DFT results

| Crystal | Symmetry | Method | Remark | Result |
|---|---|---|---|---|
| Ca2TiSnO6 | Fm-3m | MACE-MPA-0+D3(BJ) (machine-learned potential) | - | volume of the unit cell (Z = 4) 494.2 Å³; volume per atom 12.36 Å³ |
| HfTiO4 | Cmmm | SevenNet-0 (machine-learned potential) | - | volume of the unit cell 140.6 Å³; number of atoms in the cell 12 |
| rock-salt InSb | Fm-3m | r2SCAN meta-GGA | - | volume of the unit cell 225.8 Å³; number of formula units Z 4; volume per atom 28.22 Å³ |
| P8Se11S | P1 | r²SCAN+D3(BJ) | - | volume of the unit cell (20 atoms) 497.7 Å³; volume per atom 24.88 Å³ |
| Tl3NbS4 | I-43m | r²SCAN+rVV10 | - | volume of the unit cell 445.5 Å³; number of atoms in the cell 16 |
| HfTi2CN2 | I4mm | PET-OMat-S (machine-learned potential) | - | volume of the unit cell (Z = 2) 127.5 Å³; volume per atom 10.63 Å³ |
| CuAl2Cl8 | C2/m | r²SCAN+rVV10 | - | volume of the unit cell (Z = 2) 561.0 Å³ |
| ferroelectric LiTaO3 | R3c | DFT (PBEsol) | - | volume of the unit cell (hexagonal axes, Z = 6) 315.0 Å³ |
| HgCd3S4 | Pmn2_1 | HSE06 hybrid DFT | - | volume of the unit cell 409.9 Å³; number of formula units Z 2 |
| PbSi2N4 | Cc | MACE-MPA-0 (machine-learned potential) | - | volume of the unit cell 338.6 Å³; number of formula units Z 4; volume per atom 12.09 Å³ |
| hexagonal Cr2N | - | OFR2 | - | volume of the unit cell (Z = 3) 85.35 Å³ |
| KAu5 | P6/mmm | r²SCAN+rVV10 | - | volume of the unit cell 125.8 Å³; number of atoms in the cell 6 |
| α-PtO2 | P6_3mc | HSE06+D3 | - | volume of the unit cell (6 atoms) 68.70 Å³; volume per atom 11.45 Å³ |
| Mn5Ge | P-62m | r²SCAN+rVV10 | - | volume of the unit cell 64.79 Å³; number of formula units Z 1 |
| Mo2BC | Cmcm | r2SCAN meta-GGA | - | volume of the unit cell 165.3 Å³; number of atoms in the cell 16 |
| InAuSb2 | P-4m2 | PET-OMat-S (machine-learned potential) | doubtful: it relaxed to a cell whose proportions differ from the given one's by over 8% | volume of the unit cell (Z = 2) 264.2 Å³; volume per atom 33.02 Å³ |